When double perovskite IrLiNd2O6 is calculated with DFT-r2SCAN, the Curie–Weiss temperature excluding 4f moments is 13 K.